Formula	Space group	Functional	Remark	Result
Mg₂CrBi	P4mm	r²SCAN+rVV10	-	unit-cell volume 1724 Å³; number of atoms in the cell 80; volume per atom 21.55 Å³
ilmenite-type lithium niobate	-	r2SCAN meta-GGA	-	unit-cell volume (hexagonal axes, Z = 6) 334.1 Å³
Cr2TcO6	P42/mnm	r²SCAN+rVV10	-	unit-cell volume 179.5 Å³; number of formula units Z 2
V₆CoGa	P4/mmm	r2SCAN meta-GGA	-	unit-cell volume 105.3 Å³; number of formula units Z 1
strontium hexaboride	Pm3̄m	AM05	-	unit-cell volume 72.94 Å³; number of formula units Z 1
Hf2ZrSiO8	Cmm2	MACE-MPA-0 (machine-learned potential)	-	unit-cell volume 278.0 Å³; number of atoms in the cell 24; volume per atom 11.58 Å³
NbZrTiO₆	P3m1	SevenNet-0 (machine-learned potential)	-	unit-cell volume (Z = 1) 94.32 Å³
IrCoCdSi	P4mm	DFT (PBEsol)	-	unit-cell volume 54.02 Å³; number of formula units Z 1; volume per atom 13.51 Å³
Pt5Ni	P4/mmm	HSE06 hybrid DFT	doubtful	unit-cell volume 87.95 Å³; number of atoms in the cell 6
Hf₅Se₈	C2/m	r²SCAN+rVV10	-	unit-cell volume (26 atoms) 601.1 Å³
ZnInAlO₄	R3m	PET-MAD-S 1.6 (machine-learned potential)	-	unit-cell volume (hexagonal axes, Z = 3) 234.6 Å³; volume per atom 11.17 Å³
CaPbH₄	P6̄m2	PET-MAD-S 1.6 (machine-learned potential)	doubtful: it relaxed to a cell whose proportions differ from the given one's by over 8%	unit-cell volume (Z = 1) 71.96 Å³
Mg2Ta7H11	C2	r2SCAN meta-GGA	-	unit-cell volume (40 atoms) 379.2 Å³; volume per atom 9.480 Å³
Pd₃Al	I4/mmm	DFT (PBEsol)	-	unit-cell volume (8 atoms) 114.6 Å³
NaBiO3	R3c	r2SCAN meta-GGA	-	unit-cell volume (hexagonal axes, Z = 6) 394.8 Å³
LiNbN2	Pnma	r2SCAN meta-GGA	-	unit-cell volume (Z = 4) 188.8 Å³; volume per atom 11.80 Å³
lanthanum chromium borate	R32	r²SCAN+U	-	unit-cell volume (hexagonal axes) 600.6 Å³; number of formula units Z 3
TaNb₂Ga₂C₂	P6₃/mmc	r2SCAN meta-GGA	-	unit-cell volume 200.8 Å³; number of atoms in the cell 14
Th(SO₄)(TeO₃)	P2₁/c	r2SCAN meta-GGA	-	unit-cell volume 581.2 Å³; number of formula units Z 4
Hf₂TiN	Immm	r2SCAN meta-GGA	-	unit-cell volume (Z = 2) 129.8 Å³; volume per atom 16.22 Å³
Fe3PtNi2	Cmmm	DFT (PBEsol)	-	unit-cell volume 140.2 Å³; number of formula units Z 2
HfNi₂Si₂	I4/mmm	r²SCAN+rVV10	-	unit-cell volume 132.5 Å³; number of formula units Z 2
Tl₃B₃Se₁₀	P1̄	r2SCAN meta-GGA	-	unit-cell volume 839.4 Å³; number of formula units Z 2; volume per atom 26.23 Å³
NiCu₂	P6̄2m	MACE-MPA-0 (machine-learned potential)	-	unit-cell volume 104.6 Å³; number of atoms in the cell 9; volume per atom 11.62 Å³